According to PBEsol with the coupling to phonons, ReSiTi in P$\bar{6}$2m has a γ of 1.90 mJ/(mol K²).
According to GGA-PBEsol, ordered Sc$_{0.5}$Al$_{0.5}$N in R$\bar{3}$m ((0001) plane strained biaxially by +1.6%, remaining dimensions unchanged) has a harmonic mean of the directional hole effective masses of 0.475 m0, a total energy per atom referenced to zero strain of 8.760 meV/atom and an average in-plane stress (σ$_{xx}$ + σ$_{yy}$)/2 (tensile > 0) of 8.973 GPa.